Computed values

Cu₂CaO₂ (I4₁/amd)
functional: PBE0
unit-cell volume: 265.8 Å³
number of atoms in the cell: 20

TcCoO₄Cl (P1̄)
functional: r2SCAN+U+rVV10
unit cell volume (14 atoms): 214.2 Å³
volume per atom: 15.30 Å³

barium bismuth tantalate (I4/mmm)
functional: SevenNet-l3i5 (machine-learned potential)
volume of the unit cell: 397.3 Å³
number of atoms in the cell: 28
volume per atom: 14.19 Å³

strontium trisulfide (P4̄2₁m)
functional: r²SCAN
unit cell volume (Z = 2): 180.7 Å³
volume per atom: 22.59 Å³

GaBAs₂ (R3m)
functional: r²SCAN
unit cell volume (hexagonal axes): 217.7 Å³
number of formula units Z: 3

PbGe₁₁ (P3m1)
functional: PBEsol
unit-cell volume: 293.5 Å³
number of formula units Z: 1
volume per atom: 24.45 Å³

Cu₃AcCa₂O₆ (P4/mmm)
functional: r2SCAN+rVV10
cell volume: 150.2 Å³
number of atoms in the cell: 12

Pt₃Co₃Fe₂ (P4̄m2)
functional: CHGNet 0.3.0 (machine-learned potential)
unit cell volume: 104.1 Å³
number of formula units Z: 1

Ni₂MnTa (I4/mmm)
functional: PBEsol
volume of the conventional unit cell: 97.64 Å³
number of atoms in the cell: 8

Hg(IO3)2 (P21/c)
functional: r2SCAN+D4
conventional cell volume: 264.4 Å³
number of formula units Z: 2

Mg8ZnCdO10 (R-3m)
functional: MACE-MPA-0 (machine-learned potential)
cell volume V (hexagonal axes): 604.9 Å³
number of atoms in the cell: 60
volume per atom: 10.08 Å³

corundum-type gallium(III) oxide
functional: GFN1-xTB (tight binding)
cell volume V (hexagonal axes, 30 atoms): 312.6 Å³

Ga₂In₄Sr (Cmmm)
functional: r²SCAN
unit cell volume (14 atoms): 357.1 Å³

Nb₂ZrC₂ (R3̄m)
functional: vdW-DF-cx
cell volume V (hexagonal axes): 201.8 Å³
number of formula units Z: 3

Ag₂Cu₂ScMg (Imm2)
functional: PET-OMat-S (machine-learned potential)
volume of the conventional unit cell (Z = 2): 205.1 Å³

HfVO4 (Pmc21)
functional: PET-OMat-S (machine-learned potential)
conventional cell volume (12 atoms): 223.4 Å³
volume per atom: 18.62 Å³

2H-WSe2 (P63/mmc)
functional: SevenNet-0+D3(BJ) (machine-learned potential)
cell volume: 121.1 Å³
number of atoms in the cell: 6

rock-salt AgF (Fm-3m)
functional: PBEsol
unit cell volume: 117.1 Å³
number of atoms in the cell: 8
volume per atom: 14.64 Å³

TiHfSr₂O₆ (Fm3̄m)
functional: SevenNet-0 (machine-learned potential)
unit cell volume (40 atoms): 527.4 Å³

Ag₂Au₂Ti₃Zr₅ (Imm2)
functional: r²SCAN
cell volume: 473.0 Å³
number of atoms in the cell: 24
volume per atom: 19.71 Å³

titanium orthosilicate (P2₁)
functional: MACE-MPA-0 (machine-learned potential)
cell volume: 250.1 Å³
number of atoms in the cell: 12

Pb₄KB₃N₆ (Im3̄m)
functional: r²SCAN
conventional cell volume (Z = 2): 465.9 Å³

BiSb₃P₄S₄ (P1)
functional: PET-MAD-S 1.6+D3(BJ) (machine-learned potential)
unit cell volume (Z = 1): 321.1 Å³

BaNb2Si4O14 (Cmm2)
functional: r²SCAN
unit cell volume: 1249 Å³
number of formula units Z: 4